crystal; symmetry; system; theory; remark; result; lab value
FeCo3Ga4; P4/mmm; -; r2SCAN; doubtful; "density of states within about 0.2 eV of the Fermi level 0.430 states/eV per atom; spin polarisation near the Fermi level -13.81 %; largest spin moment on one atom 2.681 μB"; -
chalcopyrite cadmium silicon diarsenide; -; Ni at the Cd position, substituted fraction x = 1/8; r2SCAN; -; "net spin moment of the cell 1.924 μB; largest spin moment on one atom 1.031 μB"; -
Li11Nb12O36; P1; -; r2SCAN; -; "elastic constant (C45) -3.1 GPa; elastic constant (C46) -2.8 GPa; elastic constant (C56) -8.2 GPa"; -
CoPd6Zn5; Immm; -; r2SCAN; -; "magnetisation 0.15 T; spin polarisation at Fermi level -19 %"; -
Mg14FeVO16; Pmmm; -; r2SCAN+U and HSE06; -; highest polar longitudinal frequency 710 cm-1; -
platinum digermanide; Pnnm; at 300 kelvin; r2SCAN; "metallic, and in good metals electrons carry most of the heat; the lattice part leaves out scattering by electrons, so may be too high"; "electronic thermal conductivity by Wiedemann Franz at 300 K 27 W/(m K); lattice thermal conductivity 7.0 W/(m K); isotopically pure lattice thermal conductivity 7.0 W/(m K); lattice thermal conductivity in 100 nm grains 3.9 W/(m K); lattice thermal diffusivity 3.1 mm²/s; isochoric heat capacity 2.23 MJ/(m³ K); heat capacity weighted anharmonic linewidth percent of frequency 2.0"; -
CsCl-type LiHg; Pm-3m; -; PBEsol; -; "lattice constant a 3.263 Å; density 9.921 g/cm³; mean distance to the nearest neighbour 2.826 Å"; a = 3.3 Å (cP2)
Rb2LaPaS4; P2/m; -; r2SCAN+rVV10; -; sizes of spin moments (with spin-orbit coupling, Pa) 1.14 μB; -
IrPtSnSiSb; P2_1/c; -; r2SCAN+rVV10; -; net moment 0.0 μB per atom; -
LaInO3(001) with a Cu(111) overlayer; -; -; r2SCAN+rVV10; this method failed a lab check: a work of adhesion's change between two substrates; "work of separation 1.41 J/m²; work of adhesion (at most twice the metal's surface energy) 1.41 J/m²; contact angle 104 degrees"; -
WSn4C5; P3m1; -; HSE06; doubtful: it includes the strain energy of another functional's geometry; energy of formation 0.9 eV per atom; -
CoB4O7; Cmcm; -; r2SCAN+U; -; "rms displacement along one axis at 0 K (Co) 0.040 Å; rms displacement along one axis at 0 K (B) 0.048 Å; rms displacement along one axis at 0 K (O) 0.047 Å"; -
HfTiN2; Pmma; -; PBEsol; without LO-TO splitting; top optical phonon 732 cm⁻¹; -
InGaBi; I4mm; -; r2SCAN+rVV10; -; "interband ε2 (0.5 eV) 52; interband ε2 (0.75 eV) 44; interband ε2 (1 eV) 76; interband ε2 (1.25 eV) 70; interband ε2 (1.5 eV) 49; interband ε2 (2 eV) 34"; -
PbHg2MgTe4; I-4; -; PBEsol; -; "lowest optical phonon at the zone centre (negative if imaginary) 19.11 cm⁻¹; mean electronic relative permittivity 10.22; long-wavelength refractive index (mean over directions) 3.197"; -
HfNbO4; Cmmm; -; r2SCAN; -; "elastic constant (C44) 78.7 GPa; elastic constant (C55) 108 GPa; elastic constant (C66) 38.9 GPa"; -